L12 Rh₃Zr was studied in MS2, where its unit cell volume equals 60.00 Å³ and its number of atoms in the cell equals 4.

Within r2SCAN+rVV10, CuPt3O4 (space group Pmna) is found to have a unit cell volume of 195.2 Å³ and a number of atoms in the cell of 16.

Within r2SCAN, NbSn₂ (space group Fddd) is found to have a cell volume of 1081 Å³ and a number of formula units Z of 16.

Within SG4, MoO₃ (molybdenum trioxide) (space group P6₃) is found to have a volume of the unit cell of 97.50 Å³ and a number of formula units Z of 2.

Pb₂GeO₄ (lead orthogermanate) (space group Fddd) was studied in BEEF-vdW, where its cell volume V equals 967.6 Å³ and its number of formula units Z equals 8.

Within r2SCAN+rVV10, La₃SrTe₄ (space group Cmmm) is found to have a cell volume V of 548.5 Å³ and a number of formula units Z of 2.

D019 MoRh3 (space group P63/mmc) was studied in PBEsol, where its unit-cell volume equals 110.3 Å³ and its number of atoms in the cell equals 8.

Within PBEsol, Cl₄FLi₅ (space group R3̄m) is found to have a volume of the unit cell (hexagonal axes) of 437.1 Å³ and a number of formula units Z of 3.

HgSO₄ (mercuric sulfate) (space group Pmn2₁) was studied in r2SCAN, where its volume of the unit cell (Z = 2) equals 154.2 Å³.

Within rSCAN, Bi₂O₆PdSr (space group R3) is found to have a unit cell volume (hexagonal axes) of 448.4 Å³, a number of formula units Z of 3 and a volume per atom of 14.95 Å³.

Ag₂BaIn₂ (space group P4/nmm) was studied in PET-OMAD-S (machine-learned potential), where its cell volume V (10 atoms) equals 260.5 Å³.

Within r2SCAN, Bi₄Co₂Hf₃Sc₅Zr₄ (space group Amm2) is found to have a unit-cell volume of 787.4 Å³, a number of formula units Z of 2 and a volume per atom of 21.87 Å³.

Co₂La₂O₁₁Sr₄Ti (space group Immm) was studied in r2SCAN, where its unit cell volume equals 556.0 Å³, its number of atoms in the cell equals 40 and its volume per atom equals 13.90 Å³.

ordered BeTe₀.₂₅Se₀.₇₅ (space group P4̄3m) was studied in PET-MAD-S 1.6 (machine-learned potential), where its volume of the unit cell (8 atoms) equals 148.1 Å³ and its volume per atom equals 18.52 Å³.

Within r2SCAN+rVV10, SbSe₄Tl₃ (space group I4̄3m) is found to have a cell volume (16 atoms) of 486.6 Å³ and a volume per atom of 30.41 Å³.

Within r2SCAN+D3(BJ), ordered InTe₀.₅Se₀.₅ (space group P6̄m2) is found to have a unit-cell volume of 260.6 Å³ and a number of atoms in the cell of 8.